Calculated properties

## SrAlNbO₅ (space group C2/c)
r2SCAN shifted to the HSE06 gap results
lowest photon energy with direct absorption coefficient α_dir ≥ 1 μm⁻¹: 4.94 eV
calculated onset–gap separation (E_onset − E_gap): 0.21 eV
lowest photon energy with direct absorption coefficient α_dir ≥ 10 μm⁻¹: 5.25 eV
α at 589 nm (direct transitions only): 0.00 per μm
ideal solar cell efficiency for a 0.5 μm thick absorber with direct absorption only: 0.0 %